First-principles data

- MnOF [C2/m]: r2SCAN+U electron mass (along b) 0.70 m_e, electron mass (normal to the ab plane) 2.4 m_e, electron mass (along a) 22 m_e